triclinic Sr2Sc2(B2O5)(BO3)2 (No. 2), O self-interstitial (O_{i}) by r2SCAN with HSE06 band edges (remark: further charges may be stable) → zero-phonon transition energy for electron capture by the q = -1 defect 4.15 eV, reorganisation energy λ for electron capture by a centre of charge -1 1.83 eV, average phonon energy ⟨ħω⟩ for electron trapping at a defect of charge -1 81 meV, lower-bound Huang-Rhys factor for capture of an electron by the defect with charge -1 22.4, classical barrier for nonradiative electron capture in the -1 charge state 0.73 eV, vertical emission energy for radiative electron capture by the -1 state 2.32 eV
monoclinic mercury indium telluride HgIn4Te3 (No. 13), neutral In vacancy (VIn), at the In-rich extreme by r2SCAN+rVV10 → E_f 0.47 eV